First-principles data

| formula | space group | case | observed | functional | remark | result |
|---|---|---|---|---|---|---|
| B$_5$P$_2$AsSb$_2$ | R3m | Sn$_\text{Sb}$ (site 2 of 2), substituted fraction x = 1/6 | - | r2SCAN meta-GGA | doubtful | total magnetization of the cell 0.224 Bohr magnetons; largest atomic spin magnetic moment 0.028 Bohr magnetons |
| CaPdTeO$_6$ | P-31c | (0001) face, terminated by half a layer of Ca, with 3 O beneath | - | r2SCAN meta-GGA | - | vertical relaxation of surface calcium (negative towards the centre of the slab) -0.52 angstrom |
| BaWSe$_4$ | I4$_1$/a | - | - | GW (G0W0 from r2SCAN) | - | theoretical band-gap energy 2.14 eV |
| Nd3Cu3Bi4 | I-43d | (110) surface | - | r2SCAN meta-GGA | 4f levels left out | VBM depth below vacuum 4.29 eV |
| InS | R3m | F$_\text{S}$, at (0, 0, 0.29) on Wyckoff site 3a, growth optimized to form this defect | - | r2SCAN+rVV10 with HSE06 band edges | further charges may be stable | defect formation energy at the valence band maximum (q = +1) 0.06 eV; defect formation energy at the valence band maximum (q = 0) 1.37 eV; defect formation energy at the valence band maximum (q = -1) 2.48 eV |
| PbSnMgTe3 | Imm2 | +2% biaxial strain in the (100) plane | - | HSE06 hybrid DFT | - | average volume per atom 31.9 Å3/atom |
| RbDyMo$_2$O$_8$ | P-3m1 | - | - | HSE06 hybrid DFT | 4f levels left out | theoretical direct band gap 5.57 eV |
| CdZn$_3$S$_2$Se$_2$ | R3m | keeping the MgZn$_3$S$_2$Se$_2$ lattice | - | DD-r2SCANH | - | theoretical band-gap energy 2.39 eV |
| CuHg$_2$InSe$_4$ | Cm | (11-1) face | - | r2SCAN meta-GGA | - | surface energy σ 0.24 J m⁻² |
| Li3PmHo2Te6 | C2/m | - | - | r2SCAN+rVV10 | - | average volume per atom 28.6 Å3/atom |
| Ca$_2$Pt$_3$AgZn$_4$ | P-4m2 | - | - | r2SCAN meta-GGA | - | interband contribution to ε$_2$ at 3 eV 8.3; interband contribution to ε$_2$ at 5 eV 4.3 |
| Al$_2$S$_3$ | Cc | - | Al2S3 (α, P61): band gap = 4.1 eV (300 K) | DFT (PBEsol) | - | theoretical band-gap energy 2.77 eV |